Calculated properties

[r2SCAN+rVV10] In3Te4 (C2/m): volume of the unit cell = 441.0 Å³, number of formula units Z = 2, volume per atom = 31.50 Å³
[revTPSS] Mg2Pt6B (P4/mmm): unit cell volume = 131.6 Å³, number of formula units Z = 1
[PET-OMAD-S (machine-learned potential)] SnGe2Si3N8 (Pm): cell volume = 167.5 Å³, number of atoms in the cell = 14, volume per atom = 11.96 Å³
[PET-MAD-S 1.6 (machine-learned potential)] Hf (R-3m): cell volume (hexagonal axes, 9 atoms) = 202.5 Å³, volume per atom = 22.50 Å³
[MACE-MPA-0 (machine-learned potential)] Ge2SiN4 (Pm): volume of the conventional unit cell = 167.1 Å³, number of formula units Z = 2, volume per atom = 11.93 Å³
[r2SCAN meta-GGA] Ta18Nb8HgBi4 (P4/mmm): unit cell volume = 644.2 Å³, number of formula units Z = 1
[r2SCAN meta-GGA] Hf3Be4C5 (R-3m): volume of the conventional unit cell (hexagonal axes, 36 atoms) = 350.3 Å³
[HSE06 hybrid DFT] Y2Au2Sn (Immm): unit-cell volume = 237.5 Å³, number of formula units Z = 2
[BEEF-vdW] Sc4Ir2Cu (R-3m): cell volume (hexagonal axes) = 400.1 Å³, number of formula units Z = 3
[r2SCAN meta-GGA] MoGaGe (P3212): volume of the unit cell = 135.2 Å³, number of atoms in the cell = 9
[r2SCAN meta-GGA] Hf4Ti3In2PbB6N2 (R-3m): unit cell volume (hexagonal axes) = 1449 Å³, number of formula units Z = 6
[HSE06 hybrid DFT] AgTeO3 (P21/m): volume of the conventional unit cell (20 atoms) = 280.6 Å³
[DFT (PBE)] Nb3Ni5Sb5 (C2): cell volume V (Z = 2) = 520.0 Å³
[r2SCAN meta-GGA] LaZnGa (Pnma): unit cell volume (12 atoms) = 270.8 Å³, volume per atom = 22.57 Å³
[SevenNet-0 (machine-learned potential)] RuCoAl2 (P4/mmm): unit cell volume = 50.74 Å³, number of formula units Z = 1
[r2SCAN+rVV10] TlOBr (C2/m): conventional cell volume (24 atoms) = 503.8 Å³